Compound, Symmetry, Method, Remark, Result
AlIn2N4Y, Pm, DFT (r2SCAN), -, cell volume V 117.4 Å³; number of formula units Z 1
FeMnNi4Pt4, P4mm, hybrid DFT (HSE06), not the ground state, cell volume V 135.6 Å³; number of atoms in the cell 10; volume per atom 13.56 Å³
wurtzite ZnS, P63mc, DFT (PBEsol), -, cell volume V (4 atoms) 76.99 Å³
AsSc2Se, P4/mmm, DFT (r2SCAN), -, cell volume V 81.51 Å³; number of atoms in the cell 4